Zr₄Se₃S (No. 221)
functional: rev-vdW-DF2
cell volume V: 158.6 Å³
number of formula units Z: 1
volume per atom: 19.82 Å³

AlInPAs (No. 115)
functional: SG4
unit-cell volume: 191.3 Å³
number of formula units Z: 2
volume per atom: 23.91 Å³

ordered GaSb₀.₇₅As₀.₂₅ (No. 121)
functional: r²SCAN
volume of the conventional unit cell (16 atoms): 435.4 Å³

ZnPd₃La₂Sb₄ (No. 115)
functional: GGA-PBEsol
volume of the unit cell (10 atoms): 224.8 Å³